MgZnCl4 in P2/m; PBE+D3(BJ); direction-averaged hole mass m_h (harmonic mean) 1.394 m_0; G_Hill 12.39 GPa; VRH-averaged elastic modulus E 31.64 GPa; ν (Hill average) 0.277